{"formula": "C3In2Ti5", "sg": "R-3m, rhombohedral", "xc": "r²SCAN", "plasma frequency [eV]": 3.30, "rms Fermi velocity [×10⁵ m/s]": 4.56, "resistivity times mean free path [×10⁻¹⁶ Ω m²]": 21.6, "lowest plasma frequency [eV]": 1.31, "highest plasma frequency [eV]": 3.93, "resistivity times mean free path along best axis [×10⁻¹⁶ Ω m²]": 15.3}
{"formula": "FeMoSi", "sg": "F-43m, cubic", "xc": "r²SCAN", "plasma frequency [eV]": 0.70, "rms Fermi velocity [×10⁵ m/s]": 2.83, "resistivity times mean free path [×10⁻¹⁶ Ω m²]": 382}
{"formula": "Cu6Ge5", "sg": "C2/c, monoclinic", "xc": "r²SCAN", "plasma frequency [eV]": 5.86, "rms Fermi velocity [×10⁵ m/s]": 7.63, "resistivity times mean free path [×10⁻¹⁶ Ω m²]": 11.6, "lowest plasma frequency [eV]": 5.56, "highest plasma frequency [eV]": 6.28, "resistivity times mean free path along best axis [×10⁻¹⁶ Ω m²]": 10.5}
{"formula": "MoS2Se2V", "sg": "P-6m2, hexagonal", "xc": "r²SCAN+rVV10", "plasma frequency [eV]": 0.74, "rms Fermi velocity [×10⁵ m/s]": 1.51, "resistivity times mean free path [×10⁻¹⁶ Ω m²]": 153, "lowest plasma frequency [eV]": 0.40, "highest plasma frequency [eV]": 0.87, "resistivity times mean free path along best axis [×10⁻¹⁶ Ω m²]": 111}
{"formula": "CuS10Ti5", "sg": "P-1, triclinic", "xc": "r²SCAN", "plasma frequency [eV]": 2.01, "rms Fermi velocity [×10⁵ m/s]": 2.72, "resistivity times mean free path [×10⁻¹⁶ Ω m²]": 35.9, "lowest plasma frequency [eV]": 1.34, "highest plasma frequency [eV]": 2.28, "resistivity times mean free path along best axis [×10⁻¹⁶ Ω m²]": 28.6}
{"formula": "CuNiPdPt", "sg": "P4mm, tetragonal", "xc": "r²SCAN", "plasma frequency [eV]": 6.12, "rms Fermi velocity [×10⁵ m/s]": 5.00, "resistivity times mean free path [×10⁻¹⁶ Ω m²]": 8.63, "lowest plasma frequency [eV]": 5.79, "highest plasma frequency [eV]": 6.29, "resistivity times mean free path along best axis [×10⁻¹⁶ Ω m²]": 7.78}
{"formula": "RuV2", "sg": "C2/m, monoclinic", "xc": "r²SCAN", "plasma frequency [eV]": 5.44, "rms Fermi velocity [×10⁵ m/s]": 4.65, "resistivity times mean free path [×10⁻¹⁶ Ω m²]": 8.19, "lowest plasma frequency [eV]": 5.13, "highest plasma frequency [eV]": 5.68, "resistivity times mean free path along best axis [×10⁻¹⁶ Ω m²]": 7.65}
{"formula": "RhIr2O6", "sg": "P321", "xc": "r²SCAN", "plasma frequency [eV]": 1.26, "rms Fermi velocity [×10⁵ m/s]": 1.17, "resistivity times mean free path [×10⁻¹⁶ Ω m²]": 39.3, "lowest plasma frequency [eV]": 1.05, "highest plasma frequency [eV]": 1.59, "resistivity times mean free path along best axis [×10⁻¹⁶ Ω m²]": 25.8}
{"formula": "OSc2Si2Y2", "sg": "I4/mmm, tetragonal", "xc": "r²SCAN", "plasma frequency [eV]": 2.49, "rms Fermi velocity [×10⁵ m/s]": 3.59, "resistivity times mean free path [×10⁻¹⁶ Ω m²]": 29.8, "lowest plasma frequency [eV]": 2.23, "highest plasma frequency [eV]": 2.61, "resistivity times mean free path along best axis [×10⁻¹⁶ Ω m²]": 27.4}
{"formula": "AgPRhSr", "sg": "P4/nmm, tetragonal", "xc": "r²SCAN", "plasma frequency [eV]": 4.16, "rms Fermi velocity [×10⁵ m/s]": 6.36, "resistivity times mean free path [×10⁻¹⁶ Ω m²]": 21.1, "lowest plasma frequency [eV]": 2.21, "highest plasma frequency [eV]": 4.84, "resistivity times mean free path along best axis [×10⁻¹⁶ Ω m²]": 16.2}
{"formula": "Au5Cu6Zn", "sg": "Immm, orthorhombic", "xc": "r²SCAN", "plasma frequency [eV]": 7.80, "rms Fermi velocity [×10⁵ m/s]": 10.9, "resistivity times mean free path [×10⁻¹⁶ Ω m²]": 9.06, "lowest plasma frequency [eV]": 7.50, "highest plasma frequency [eV]": 8.12, "resistivity times mean free path along best axis [×10⁻¹⁶ Ω m²]": 8.45}
{"formula": "SrRh4B", "sg": "P6/mmm", "xc": "r²SCAN", "plasma frequency [eV]": 3.82, "rms Fermi velocity [×10⁵ m/s]": 2.95, "resistivity times mean free path [×10⁻¹⁶ Ω m²]": 11.0, "lowest plasma frequency [eV]": 3.73, "highest plasma frequency [eV]": 3.97, "resistivity times mean free path along best axis [×10⁻¹⁶ Ω m²]": 9.08}
{"formula": "Al11LaNi", "sg": "C2/m, monoclinic", "xc": "r²SCAN", "plasma frequency [eV]": 5.82, "rms Fermi velocity [×10⁵ m/s]": 7.12, "resistivity times mean free path [×10⁻¹⁶ Ω m²]": 11.2, "lowest plasma frequency [eV]": 4.87, "highest plasma frequency [eV]": 6.68, "resistivity times mean free path along best axis [×10⁻¹⁶ Ω m²]": 8.89}
{"formula": "Cr4Mn5", "sg": "I4/mmm, tetragonal", "xc": "r²SCAN", "plasma frequency [eV]": 3.97, "rms Fermi velocity [×10⁵ m/s]": 3.52, "resistivity times mean free path [×10⁻¹⁶ Ω m²]": 11.6, "lowest plasma frequency [eV]": 3.68, "highest plasma frequency [eV]": 4.11, "resistivity times mean free path along best axis [×10⁻¹⁶ Ω m²]": 10.4}
{"formula": "FeMn3P4", "sg": "Pm, monoclinic", "xc": "r²SCAN", "plasma frequency [eV]": 1.76, "rms Fermi velocity [×10⁵ m/s]": 1.98, "resistivity times mean free path [×10⁻¹⁶ Ω m²]": 35.2, "lowest plasma frequency [eV]": 1.24, "highest plasma frequency [eV]": 2.10, "resistivity times mean free path along best axis [×10⁻¹⁶ Ω m²]": 27.9}
{"formula": "Cr13W3", "sg": "Amm2, orthorhombic", "xc": "r²SCAN", "plasma frequency [eV]": 2.23, "rms Fermi velocity [×10⁵ m/s]": 3.86, "resistivity times mean free path [×10⁻¹⁶ Ω m²]": 42.5, "lowest plasma frequency [eV]": 2.19, "highest plasma frequency [eV]": 2.27, "resistivity times mean free path along best axis [×10⁻¹⁶ Ω m²]": 41.1}
{"formula": "AgGe2In3Y3", "sg": "P-62m, hexagonal", "xc": "r²SCAN", "plasma frequency [eV]": 3.28, "rms Fermi velocity [×10⁵ m/s]": 4.79, "resistivity times mean free path [×10⁻¹⁶ Ω m²]": 23.0, "lowest plasma frequency [eV]": 3.11, "highest plasma frequency [eV]": 3.37, "resistivity times mean free path along best axis [×10⁻¹⁶ Ω m²]": 21.7}
{"formula": "Hf4NbZn5", "sg": "P4/mmm, tetragonal", "xc": "r²SCAN", "plasma frequency [eV]": 1.94, "rms Fermi velocity [×10⁵ m/s]": 3.52, "resistivity times mean free path [×10⁻¹⁶ Ω m²]": 49.8, "lowest plasma frequency [eV]": 1.89, "highest plasma frequency [eV]": 2.03, "resistivity times mean free path along best axis [×10⁻¹⁶ Ω m²]": 48.1}
{"formula": "Zr2PS", "sg": "R3m", "xc": "r²SCAN", "plasma frequency [eV]": 4.23, "rms Fermi velocity [×10⁵ m/s]": 4.29, "resistivity times mean free path [×10⁻¹⁶ Ω m²]": 12.4, "lowest plasma frequency [eV]": 4.02, "highest plasma frequency [eV]": 4.64, "resistivity times mean free path along best axis [×10⁻¹⁶ Ω m²]": 9.91}
{"formula": "CrPTa", "sg": "Pnma, orthorhombic", "xc": "r²SCAN", "plasma frequency [eV]": 2.37, "rms Fermi velocity [×10⁵ m/s]": 2.78, "resistivity times mean free path [×10⁻¹⁶ Ω m²]": 27.1, "lowest plasma frequency [eV]": 2.26, "highest plasma frequency [eV]": 2.42, "resistivity times mean free path along best axis [×10⁻¹⁶ Ω m²]": 24.8}
{"formula": "L21 FeRu2Sn", "xc": "r²SCAN", "plasma frequency [eV]": 4.82, "rms Fermi velocity [×10⁵ m/s]": 5.27, "resistivity times mean free path [×10⁻¹⁶ Ω m²]": 12.9, "spin polarisation of current [%]": 63}
{"formula": "GeSn3Sr2", "sg": "Pmm2, orthorhombic", "xc": "r²SCAN", "plasma frequency [eV]": 4.48, "rms Fermi velocity [×10⁵ m/s]": 8.52, "resistivity times mean free path [×10⁻¹⁶ Ω m²]": 21.8, "lowest plasma frequency [eV]": 3.97, "highest plasma frequency [eV]": 5.14, "resistivity times mean free path along best axis [×10⁻¹⁶ Ω m²]": 18.3}
{"formula": "Ba2Ga2Zn", "sg": "Immm, orthorhombic", "xc": "r²SCAN", "plasma frequency [eV]": 2.95, "rms Fermi velocity [×10⁵ m/s]": 4.28, "resistivity times mean free path [×10⁻¹⁶ Ω m²]": 26.5, "lowest plasma frequency [eV]": 1.02, "highest plasma frequency [eV]": 4.10, "resistivity times mean free path along best axis [×10⁻¹⁶ Ω m²]": 15.3}
{"formula": "P4S3Sc8", "sg": "C2/m, monoclinic", "xc": "r²SCAN", "plasma frequency [eV]": 2.85, "rms Fermi velocity [×10⁵ m/s]": 3.64, "resistivity times mean free path [×10⁻¹⁶ Ω m²]": 25.3, "lowest plasma frequency [eV]": 2.67, "highest plasma frequency [eV]": 3.02, "resistivity times mean free path along best axis [×10⁻¹⁶ Ω m²]": 22.4}